{"compound": "yttrium carbodiimide", "space_group": "R-3c", "system": "hafnium substituting for yttrium (Hf_Y)", "method": "hybrid DFT (HSE06)", "(+1/-1) thermodynamic transition level above the valence band edge [eV]": 4.23, "(+1/-1) thermodynamic transition level below the conduction band edge [eV]": 0.99, "(-1/-3) thermodynamic transition level above the valence band edge [eV]": 5.11, "(-1/-3) thermodynamic transition level below the conduction band edge [eV]": 0.11}
{"compound": "As3 C3 Cr2 V4", "space_group": "C2/c", "method": "DFT (r2SCAN)", "E_f [eV atom⁻¹]": -0.43}
{"compound": "USb2O6", "space_group": "P-3m1", "method": "DFT (PBEsol)", "E_f [eV atom⁻¹]": -1.98}
{"compound": "iron trigallide", "space_group": "P4_2/mnm", "method": "DFT (r2SCAN)", "VBM shift per unit temperature at 300 K excluding lattice expansion [meV/K]": 0.18, "zero-point shift ΔE_VBM without lattice expansion [meV]": 39, "VB edge energy shift ΔE_v at 300 K excluding lattice expansion [meV]": 74}
{"compound": "Sr2TiVN4", "space_group": "P4/nmm", "method": "DFT (r2SCAN)", "magnetic moment per atom [μB/atom]": 0.00}
{"compound": "Cs2CdVBr6", "space_group": "Fm-3m", "method": "r2SCAN with spin–orbit coupling", "MAE per unit volume [MJ/m³]": -0.0068, "magnetic anisotropy energy (MAE) [meV per magnetic atom]": -0.013}
{"compound": "PbMgS2", "space_group": "R-3m", "method": "DFT (PBEsol)", "remark": "doubtful", "mean electronic dielectric constant ε_∞": 9.114, "direction-averaged n(0)": 3.019}
{"compound": "C6H4CuN4O2", "space_group": "P2_12_12_1", "method": "hybrid DFT (HSE06)", "computed min. direct gap [eV]": 3.06}
{"compound": "Ag2 Se6 U1 V2", "space_group": "C2/m", "method": "DFT (r2SCAN)", "conduction-band density-of-states effective mass [m₀]": 1.5, "effective density of states in the conduction band at 300 K [per cm³]": 4.7e+19, "energy separation to the next conduction band of the same spin [eV]": 0.16, "absolute energy difference between the majority- and minority-spin conduction band edges [eV]": 0.72, "m_h* [m₀]": 2.3, "density-of-states mass m_d* for holes [m₀]": 2.2}
{"compound": "SrCdZn", "space_group": "P4/nmm", "method": "AM05", "E_f [eV atom⁻¹]": -0.19}
{"compound": "Ni2 Sn2 Y1", "space_group": "C2/m", "method": "DFT (r2SCAN)", "density of states at the Fermi level [per eV per atom]": 0.64}
{"compound": "Ag2 Rh1 Zn4", "space_group": "I4/mmm", "method": "DFT (LDA)", "remark": "doubtful: it includes the strain energy of another functional's geometry", "E_f [eV atom⁻¹]": -0.13}
{"compound": "NbSe2I2", "space_group": "C2/m", "method": "PET-OMAD-S+D3(BJ) (machine-learned potential)", "remark": "doubtful: it relaxed to a cell whose proportions differ from the given one's by over 8%", "lowest ω_opt(Γ) (< 0 if imaginary) [cm⁻¹]": 55.62}
{"compound": "Hf3TaO", "space_group": "Pm-3m", "system": "+4.5% uniaxial strain along [110], other dimensions held", "method": "hybrid DFT (HSE06)", "lowest ω_opt(Γ) (< 0 if imaginary) [cm⁻¹]": 89.83}
{"compound": "Cd3(BO3)2", "space_group": "Pnnm", "system": "at 300 K", "method": "DFT (r2SCAN)", "Λ_median of heat-carrying phonons [nm]": 40, "median v_g of heat-carrying phonons [km/s]": 2.4, "median lifetime of heat-carrying phonons [ps]": 12}
{"compound": "Cu3 Sb4 V2", "space_group": "P6_3/mmc", "method": "DFT (r2SCAN)", "number of electrons in occupied 5p states per Sb atom": 3.6, "occupied Sb 5p band center relative to the Fermi level [eV]": -3.70}
{"compound": "LaTc2Si2B", "space_group": "P4/mmm", "method": "DFT (r2SCAN)", "absolute value of eQV_zz/h at the technetium nucleus [MHz]": 29.0, "max. NQR freq. (Tc) [MHz]": 4.55, "principal EFG component V_zz at the Si site [×10²¹ V/m²]": 2.52, "silicon electric field gradient (EFG) asymmetry parameter": 0.00, "principal EFG component V_zz at the B site [×10²¹ V/m²]": 1.48, "boron electric field gradient (EFG) asymmetry parameter": 0.00}
{"compound": "F5 O2 Ta1", "space_group": "Imm2", "method": "r2SCAN+rVV10", "number of electrons in occupied 5d states per Ta atom": 2.0, "centroid of the occupied Ta 5d PDOS (E_VBM = 0) [eV]": -5.98, "number of electrons in occupied 2p states per O atom": 3.7, "centroid of the occupied O 2p PDOS (E_VBM = 0) [eV]": -4.46, "number of electrons in occupied 2p states per F atom": 5.5, "centroid of the occupied F 2p PDOS (E_VBM = 0) [eV]": -4.65}
{"compound": "Co1 Nd1 Si2", "space_group": "Cmcm", "method": "DFT (r2SCAN)", "stiffness coefficient c44 [GPa]": 80.5, "stiffness coefficient c55 [GPa]": 50.8, "stiffness coefficient c66 [GPa]": 76.9}
{"compound": "C1 Mn5 Si1", "space_group": "Cmcm", "method": "DFT (r2SCAN)", "interband imaginary permittivity ε″ at 0.5 eV": 54, "interband imaginary permittivity ε″ at 0.75 eV": 44, "interband imaginary permittivity ε″ at 1 eV": 34, "interband imaginary permittivity ε″ at 1.25 eV": 33, "interband imaginary permittivity ε″ at 1.5 eV": 28, "interband imaginary permittivity ε″ at 2 eV": 22}
{"compound": "3R-cuprous chromite", "method": "DFT (r2SCAN)", "remark": "the highest of several in any direction; with HSE06's ε∞", "ω_LO(q → 0) [cm⁻¹]": 769}
{"compound": "As1 Cu1 Te1", "space_group": "Pnma", "method": "r2SCAN+rVV10", "E_f [eV atom⁻¹]": -0.05}
{"compound": "Cu1 In1 Ni2", "space_group": "P4/mmm", "method": "OFR2", "V/N [Å³/atom]": 12.8}
{"compound": "Ba2InO3F", "space_group": "P4/nmm", "system": "holes", "method": "r2SCAN with spin–orbit coupling", "largest ratio of power factor to scattering time at 300 K [×10¹⁰ W/(m K² s)]": 8.2, "largest ratio of power factor to scattering time at 600 K [×10¹⁰ W/(m K² s)]": 15, "largest ratio of power factor to scattering time at 900 K [×10¹⁰ W/(m K² s)]": 22}
{"compound": "Ga1 Zn3", "space_group": "P-1", "method": "DFT (PBEsol)", "unit cell dimension a [Å]": 3.068, "b [Å]": 4.657, "c-axis lattice parameter [Å]": 4.495, "density [g cm⁻³]": 7.306, "average distance from each atom to its closest neighbor [Å]": 2.568, "Ga–neighbour distance averaged over the 12 closest atoms [Å]": 2.794}
{"compound": "mazorite (Ba3P2O8)", "method": "r2SCAN+D3(BJ)-ATM", "lowest ω_opt(Γ) (< 0 if imaginary) [cm⁻¹]": 69.00, "mean electronic dielectric constant ε_∞": 3.126, "direction-averaged n(0)": 1.768, "refractive index difference n_e − n_o": -0.006, "experimental value": "refractive index = 1.645 (at 589 nm, greatest principal value)"}
{"compound": "Ba3 Ca1 Sb2", "space_group": "Immm", "method": "r2SCAN+rVV10", "E_f [eV atom⁻¹]": -1.09}
{"compound": "B2 Ru5 Sc2 V1", "space_group": "P4/mbm", "method": "DFT (r2SCAN)", "average volume of scandium atoms by Bader partitioning [Å^3]": 9.6, "average volume of vanadium atoms by Bader partitioning [Å^3]": 9.6, "average volume of ruthenium atoms by Bader partitioning [Å^3]": 17.1, "average volume of boron atoms by Bader partitioning [Å^3]": 7.8}
{"compound": "MgTiO3 (10-14) [R-3] on top of HgCdO2 (010) [C2/m]", "method": "r2SCAN+rVV10", "ideal work of separation (W_sep) [J m⁻²]": 1.00, "shortest film–substrate distance [Å]": 2.06, "interface dipole barrier [eV]": 1.45}
{"compound": "antiperovskite Mn3SnN", "system": "neutral vacant tin site (Va_Sn), Sn-rich", "method": "DFT (r2SCAN)", "remark": "ends as Mn on Sn's site beside a vacancy of Mn", "formation enthalpy [eV]": 1.16}
{"compound": "caesium zinc phosphate", "space_group": "Pna2_1", "method": "DFT (r2SCAN)", "powder SHG coefficient [pm/V]": 0.74, "maximum SHG coefficient d for parallel pump and harmonic polarizations [pm/V]": 1.07, "Miller's rule coefficient Δ [pm/V]": 0.182}
{"compound": "TaSiSb", "space_group": "P4/nmm", "method": "MACE-MPA-0 (machine-learned potential)", "lowest ω_opt(Γ) (< 0 if imaginary) [cm⁻¹]": 88.86}